The point defect Nb_As⁰ in triclinic AsNbO4 [P-1] (supercell of 36 atoms) was studied in r2SCAN+D3(BJ)-ATM, where its net spin magnetization integrated over the cell equals 2 Bohr magnetons and its max. atomic spin moment m_s equals 0.588 Bohr magnetons.
Gd substituting for Ti in Ba2TiO4 [P21/c] (1 in 4) was studied in r2SCAN, where its net spin magnetization integrated over the cell equals 6 Bohr magnetons and its max. atomic spin moment m_s equals 6.733 Bohr magnetons.
The point defect Lu_Nb in trigonal Ba3Nb2O9Sr [P-3m1] (1-in-4 replacement) was studied in LDA, where its net spin magnetization integrated over the cell equals 1.995 Bohr magnetons and its max. atomic spin moment m_s equals 0.500 Bohr magnetons.
A neutral Zn vacancy (site 1 of 6) in Zn6SSe2Te3 [P3m1] (36-atom cell) was studied in r2SCAN (remark: doubtful), where its net spin magnetization integrated over the cell equals 0.352 Bohr magnetons and its max. atomic spin moment m_s equals 0.040 Bohr magnetons.
The point defect As_S⁰ in a sheet of AsSSi (supercell of 36 atoms) was studied in PBEsol, where its net spin magnetization integrated over the cell equals 1 Bohr magnetons and its max. atomic spin moment m_s equals 0.266 Bohr magnetons.
P substituting for S (site 1 of 3) in LiBa2AlS4 [P21/m] (1 in 16) was studied in r2SCAN, where its net spin magnetization integrated over the cell equals 1 Bohr magnetons and its max. atomic spin moment m_s equals 0.441 Bohr magnetons.
A neutral In vacancy (next to 1 N) in In3GaN2As2 [Cm] (48-atom cell) was studied in N12 (remark: doubtful), where its net spin magnetization integrated over the cell equals 0.250 Bohr magnetons and its max. atomic spin moment m_s equals 0.073 Bohr magnetons.
Au substituting for W in WO3 [P-421m] (25% Au) was studied in EV93 (remark: doubtful: the moment doesn't fit the electron count, so bands are partly filled on this k-mesh), where its net spin magnetization integrated over the cell equals 0.590 Bohr magnetons and its max. atomic spin moment m_s equals 0.202 Bohr magnetons.
The point defect C_O (6-fold site) in trigonal Ba3O9SrTa2 [P-3m1] (with 11.1% carbon) was studied in LDA, where its net spin magnetization integrated over the cell equals 2 Bohr magnetons.
Within r2SCAN, the point defect C_i⁰ in tetragonal CrInPt6 [P4/mmm] (supercell of 32 atoms) (remark: doubtful) is found to have a net spin magnetization integrated over the cell of 11.78 Bohr magnetons.
The point defect Nb_Al in rhombohedral lanthanum aluminate (1-in-8 replacement) was studied in WC, where its net spin magnetization integrated over the cell equals 2 Bohr magnetons and its max. atomic spin moment m_s equals 1.128 Bohr magnetons.
Within LDA, the point defect V_Hf⁰ in trigonal HfS6Sn2 [P-3m1] (supercell of 36 atoms) (remark: doubtful: the moment doesn't fit the electron count, so bands are partly filled on this k-mesh) is found to have a net spin magnetization integrated over the cell of 0.654 Bohr magnetons and a max. atomic spin moment m_s of 0.106 Bohr magnetons.